Computed values

Ca2MgO3 [P-3m1], Eu on Ca's site, in the growth that favours it most / r2SCAN with HSE06 band edges / formation energy (charge +2, Fermi level at VBM): -3.19 eV / formation energy (charge +1, Fermi level at VBM): -2.68 eV / formation energy (charge -1, Fermi level at VBM): 6.45 eV
TaAg3S4 [P-43m, no. 215], Ta-on-Ag antisite (TaAg) / r2SCAN+rVV10 with HSE06 band edges (remark: further charges may be stable) / unpaired-electron count n_unp at a net charge of +1: 1 / unpaired-electron count n_unp at a net charge of 0: 0.00 / unpaired-electron count n_unp at a net charge of -1: 1
Co2CaSiC [Cmcm, no. 63] / r²SCAN / elastic constant C11: 231 GPa / elastic constant C12: 88.0 GPa / elastic constant C13: 104 GPa / elastic constant C22: 316 GPa / elastic constant C23: 74.1 GPa / elastic constant C33: 275 GPa
BiLaRb2Te4 [P2/m, no. 10] / r2SCAN+rVV10 / electric field gradient (EFG) V_zz at lanthanum nuclei: 2.70 ×10²¹ V/m² / η_Q(La): 0.36 / unsigned quadrupole coupling constant (QCC) of La: 13.4 MHz / max. NQR freq. (La): 2.84 MHz / electric field gradient (EFG) V_zz at bismuth nuclei: 6.32 ×10²¹ V/m² / η_Q(Bi): 0.72
C15H13ClN4O [P-1] / r2SCAN+rVV10 / electron effective mass: 46.00 m_e
MgCaK2F6 [Fm-3m, no. 225] / HSE06+BSE / E_b^exc of the direct-exciton ground state: 1.578 eV / n_BSE(589 nm): 1.482
Hf4LaN6 [Cmcm, no. 63] / r²SCAN / cell volume per atom: 12.9 Å^3/atom
Ba3ThSe5S2 [Imm2], Th vacancy / r2SCAN+rVV10 with HSE06 band edges (remark: further charges may be stable) / PL band width W(300 K) for electron capture by the -1 state: 0.37 eV